Calculated properties

- CaPdAl4 (Cmcm): r2SCAN interband imaginary permittivity ε″ at 3 eV 14, interband imaginary permittivity ε″ at 5 eV 5.3
- SrAu6Ga2 (C2/m): r2SCAN interband imaginary permittivity ε″ at 3 eV 7.8, interband imaginary permittivity ε″ at 5 eV 4.8
- Sr2Pd4BiAs3 (strontium palladium bismuth arsenide) (P-4m2): r2SCAN interband imaginary permittivity ε″ at 0.5 eV 98, interband imaginary permittivity ε″ at 0.75 eV 38, interband imaginary permittivity ε″ at 1 eV 29, interband imaginary permittivity ε″ at 1.25 eV 25, interband imaginary permittivity ε″ at 1.5 eV 16, interband imaginary permittivity ε″ at 2 eV 7.2
- intermetallic Mg4PdBi (C2/c): r2SCAN interband imaginary permittivity ε″ at 0.5 eV 52, interband imaginary permittivity ε″ at 0.75 eV 44, interband imaginary permittivity ε″ at 1 eV 37, interband imaginary permittivity ε″ at 1.25 eV 38, interband imaginary permittivity ε″ at 1.5 eV 33, interband imaginary permittivity ε″ at 2 eV 24
- intermetallic Tm3Ni6Al2 (Im-3m): r2SCAN interband imaginary permittivity ε″ at 0.5 eV 83, interband imaginary permittivity ε″ at 0.75 eV 66, interband imaginary permittivity ε″ at 1 eV 36, interband imaginary permittivity ε″ at 1.25 eV 25, interband imaginary permittivity ε″ at 1.5 eV 24, interband imaginary permittivity ε″ at 2 eV 32
- intermetallic La3Rh2Ga9 (Immm): r2SCAN interband imaginary permittivity ε″ at 0.5 eV 39, interband imaginary permittivity ε″ at 0.75 eV 27, interband imaginary permittivity ε″ at 1 eV 35, interband imaginary permittivity ε″ at 1.25 eV 36, interband imaginary permittivity ε″ at 1.5 eV 35, interband imaginary permittivity ε″ at 2 eV 25
- intermetallic Mg3AgGa (C2/m): r2SCAN interband imaginary permittivity ε″ at 3 eV 6.7, interband imaginary permittivity ε″ at 5 eV 1.5
- Ag2HgSnSe2S2 (Fmm2): r2SCAN+rVV10 interband imaginary permittivity ε″ at 3 eV 3.8, interband imaginary permittivity ε″ at 5 eV 7.0